Calculated properties

- Fr2LiCoF6 [C2/m]: r2SCAN+U avg. Bader vol. (Fr) 35.7 Å^3, avg. Bader vol. (Li) 3.5 Å^3, avg. Bader vol. (Co) 7.3 Å^3, avg. Bader vol. (F) 15.1 Å^3
- Ba$_{2}$EuO$_{6}$Ru [C2/m, monoclinic]: r2SCAN meta-GGA shortest Ru–O distance 1.95 Å, shortest Eu–O distance 2.26 Å, shortest Ba–O distance 2.86 Å
- Cl$_{6}$Hg$_{6}$P$_{4}$Sn [P2$_{1}$3, cubic]: r2SCAN meta-GGA distance between nearest phosphorus atoms 2.19 Å, shortest Hg–P distance 2.46 Å, shortest Sn–Cl distance 2.60 Å, shortest Hg–Cl distance 2.83 Å
- YScMgZn [P4mm]: r2SCAN meta-GGA energy above the hull (EAH) 34 meV atom⁻¹, atomization energy per atom 3.06 eV per atom, density 4.04 g/cm^3
- AgPdY$_{2}$ [P4/mmm, tetragonal], -2% equibiaxial strain in (110): HSE06 hybrid DFT lowest Γ-point phonon frequency excluding acoustic modes (imaginary reported as negative) 78.47 cm⁻¹
- Ni2IrZn8 [Cmmm]: r2SCAN meta-GGA 450 nm reflectance 47 %, 550 nm reflectance 55 %, 633 nm reflectance 64 %, 650 nm reflectance 65 %
- GeSc$_{4}$Se$_{3}$ [I4/mmm, tetragonal]: r2SCAN meta-GGA vibrational free energy at 50 K 32 meV atom⁻¹, vibrational free energy at 100 K 29 meV atom⁻¹, vibrational free energy at 200 K 12 meV atom⁻¹, vibrational free energy at 298 K -16 meV atom⁻¹, vibrational free energy at 600 K -145 meV atom⁻¹, vibrational free energy at 1000 K -376 meV atom⁻¹
- Pb(111) on a polar orthorhombic hafnia-structured HfO$_{2}$(110) substrate: r2SCAN+rVV10 with HSE06 band edges φ$_{Bn}$ 2.62 eV